{"compound": "orthorhombic Hg2TiSe2S2", "space_group": "Fmm2, no. 42", "method": "r²SCAN", "conventional cell volume [Å³]": 767.7, "number of atoms in the cell": 28}
{"compound": "rhombohedral Bi6CdTe4", "space_group": "R-3m, no. 166", "method": "r2SCAN+rVV10", "conventional cell volume (hexagonal axes) [Å³]": 1112, "number of atoms in the cell": 33}
{"compound": "orthorhombic PbAu2SiSe4", "space_group": "I222, no. 23", "method": "MACE-MPA-0 (machine-learned potential)", "conventional cell volume [Å³]": 471.2, "number of atoms in the cell": 16}
{"compound": "orthorhombic B5PAs2Sb2", "space_group": "Imm2, no. 44", "method": "r²SCAN", "conventional cell volume [Å³]": 298.6, "number of formula units Z": 2}
{"compound": "tetragonal Tl2ZrBr6", "space_group": "P4/mnc, no. 128", "method": "r2SCAN+rVV10", "conventional cell volume [Å³]": 568.6, "number of formula units Z": 2}
{"compound": "orthorhombic HfZrTi2NbN5", "space_group": "Imm2, no. 44", "method": "r²SCAN", "conventional cell volume [Å³]": 215.0, "number of formula units Z": 2}
{"compound": "orthorhombic CeNi12B6", "space_group": "Cmc21, no. 36", "method": "r²SCAN", "conventional cell volume (Z = 4) [Å³]": 764.6, "volume per atom [Å³]": 10.06}
{"compound": "2H-PbI2", "space_group": "P-3m1, no. 164", "method": "CHGNet 0.3.0+D3(BJ) (machine-learned potential)", "remark": "doubtful: it relaxed to a cell whose proportions differ from the given one's by over 8%", "conventional cell volume (Z = 1) [Å³]": 125.8}
{"compound": "LiNb3In2", "space_group": "P4/mmm", "method": "r²SCAN", "conventional cell volume (Z = 1) [Å³]": 113.1}
{"compound": "hexagonal AlB3P4", "space_group": "P-6m2, no. 187", "method": "PET-OMat-S+D3(BJ) (machine-learned potential)", "conventional cell volume (Z = 1) [Å³]": 145.2, "volume per atom [Å³]": 18.16}
{"compound": "Hf2ZrTaSi2", "space_group": "Fmm2", "method": "r²SCAN", "conventional cell volume [Å³]": 431.5, "number of formula units Z": 4}
{"compound": "cubic LiZnSb", "method": "r²SCAN", "conventional cell volume (Z = 4) [Å³]": 255.2, "volume per atom [Å³]": 21.27}
{"compound": "cubic NaLaPtSn", "space_group": "F-43m, no. 216", "method": "GGA-PBE", "conventional cell volume (Z = 4) [Å³]": 361.1}
{"compound": "orthorhombic SnSi2Ge3", "space_group": "Imm2, no. 44", "method": "SevenNet-0 (machine-learned potential)", "conventional cell volume (12 atoms) [Å³]": 288.9}
{"compound": "monoclinic Sc4CN", "space_group": "P2/m, no. 10", "method": "r²SCAN", "conventional cell volume (Z = 1) [Å³]": 101.5}
{"compound": "monoclinic Sr2TiZrO6", "space_group": "C2/m, no. 12", "method": "HSE", "conventional cell volume [Å³]": 256.1, "number of formula units Z": 2, "volume per atom [Å³]": 12.81}
{"compound": "GaBAs2", "space_group": "R3m", "method": "PBE+D3", "conventional cell volume (hexagonal axes, 12 atoms) [Å³]": 221.3, "volume per atom [Å³]": 18.44}
{"compound": "orthorhombic Rb2P3", "space_group": "Fmmm, no. 69", "method": "GGA-PBE", "conventional cell volume [Å³]": 1325, "number of formula units Z": 8}
{"compound": "trigonal Cs2SnF6", "space_group": "P-3m1, no. 164", "method": "GGA-PBEsol", "conventional cell volume [Å³]": 171.3, "number of formula units Z": 1}
{"compound": "rhombohedral ordered Mg0.25Hg0.5Zn0.25Se", "space_group": "R3m, no. 160", "method": "rVV10", "conventional cell volume (hexagonal axes, 24 atoms) [Å³]": 678.5, "volume per atom [Å³]": 28.27}
{"compound": "ZrPdAs", "space_group": "Pmmn", "method": "r²SCAN", "conventional cell volume [Å³]": 517.2, "number of formula units Z": 10}
{"compound": "monoclinic Sr2Rh2Al", "space_group": "C2/c, no. 15", "method": "r²SCAN", "conventional cell volume [Å³]": 463.0, "number of atoms in the cell": 20}
{"compound": "triclinic Tl2Hf2O5", "space_group": "P-1, no. 2", "method": "r²SCAN", "conventional cell volume [Å³]": 296.6, "number of atoms in the cell": 18}
{"compound": "cubic NdMgZn2", "space_group": "Fm-3m, no. 225", "method": "GGA-PBE", "conventional cell volume (16 atoms) [Å³]": 340.3}